K₄ZnBi₂ (110) (C222₁) (top layer half a layer of K, then K, from the bulk band edges) was studied in r2SCAN+rVV10, where its surface electron affinity equals 1.68 eV. The La_Hg defect in SrHg₂O₂Cl₂ (P2₁/c) (4e site (0.4, 0.67, 0.37), in equilibrium with the decomposition products of the host) was studied in r2SCAN with HSE06 band edges (remark: further charges may be stable), where its energy of defect formation with the Fermi level at the gap centre equals 0.13 eV.